Calculated properties

GGA-PBEsol predicts that PtTa$_{4}$ [I4/m, no. 87] has a density of states within about 0.4 eV of the Fermi level of 0.755 states/eV per atom, a shear modulus (Hill average) of 82.63 GPa, a Young's modulus (Hill average) of 221.4 GPa, an elastic constant C11 of 336.1 GPa, an elastic constant C12 of 168.0 GPa and an elastic constant C13 of 188.5 GPa.
optB88-vdW gives C$_{6}$Ta$_{3}$Ti$_{2}$W [P$\bar{3}$m1, no. 164] ([11$\bar{2}$0] axis strained uniaxially by +1%) a density of states within about 0.4 eV of the Fermi level of 0.336 states/eV per atom.
AM05 gives a neutral lanthanum monovacancy (next to 1 Sb, 3 Se and 2 Sn) in La$_{4}$SbSe$_{2}$Sn [P2/m, no. 10] (simulation box of 32 atoms) a density of states within about 0.4 eV of the Fermi level of 0.423 states/eV per atom.
BEEF-vdW predicts that a neutral indium monovacancy (site 5 of 5) in Ag$_{8}$In$_{5}$Ni [Pm, no. 6] (simulation box of 28 atoms) has a density of states within about 0.4 eV of the Fermi level of 0.365 states/eV per atom.
LDA gives a neutral scandium monovacancy in AgScZn$_{2}$ [Fm$\bar{3}$m, no. 225] (simulation box of 32 atoms) a density of states within about 0.4 eV of the Fermi level of 0.459 states/eV per atom.
SOGGA gives Sr3Sc2O7 [I4/mmm] (+0.75% biaxial strain in the (001) plane) a density of states within about 0.4 eV of the Fermi level of 0.894 states/eV per atom, an energy relative to the unstrained cell of 1.053 meV/atom and a mean in-plane stress, positive in tension of 1.747 GPa.
GGA-PBEsol gives cubic BaFeO$_{3}$ a density of states within about 0.4 eV of the Fermi level of 0.238 states/eV per atom and a largest spin moment on one atom of 2.866 μB.
HSE03 predicts that Al$_{2}$AuPd [P4/mmm, no. 123] has a density of states within about 0.4 eV of the Fermi level of 0.201 states/eV per atom.
r²SCAN gives CoFe$_{8}$PdPt$_{6}$ [P$\bar{1}$, no. 2] (pressure: 15 GPa) a density of states within about 0.4 eV of the Fermi level of 0.502 states/eV per atom, a spin polarisation near the Fermi level of -51.54 % and a largest spin moment on one atom of 3.254 μB.
v2-sregTM predicts that Te substituting for Sb (next to 1 In and 5 Sn) in InSn2Sb3 [I4/mmm] (1 in 15) has a density of states within about 0.4 eV of the Fermi level of 0.466 states/eV per atom.
GGA-PBEsol predicts that Fe$_{3}$Mn$_{3}$NiPt [P4mm, no. 99] (remark: doubtful) has a density of states within about 0.4 eV of the Fermi level of 1.233 states/eV per atom, a spin polarisation near the Fermi level of -1.31 % and a largest spin moment on one atom of 2.085 μB.
LDA (VWN) gives CdPd$_{2}$Pt$_{2}$Sc$_{2}$Zn [P$\bar{4}$m2, no. 115] (1/1 superlattice) a density of states within about 0.4 eV of the Fermi level of 0.439 states/eV per atom.
MS-B86bl predicts that Ca$_{2}$GeN$_{4}$Sn$_{3}$Sr$_{2}$ [Pm, no. 6] has a density of states within about 0.4 eV of the Fermi level of 0.189 states/eV per atom.
rMGGAC gives 4Hb-TaS2 [P63/mmc] (-1.5% uniaxial strain along [1-100]) a density of states within about 0.4 eV of the Fermi level of 0.495 states/eV per atom.
HSE06 gives a neutral oxygen interstitial defect in Al$_{11}$LaPd [P$\bar{1}$, no. 2] (simulation box of 26 atoms) a density of states within about 0.4 eV of the Fermi level of 0.321 states/eV per atom.
SOGGA predicts that a neutral Rh interstitial in Ba5Rh2Au [Fmmm] (32-atom cell) has a density of states within about 0.4 eV of the Fermi level of 0.660 states/eV per atom.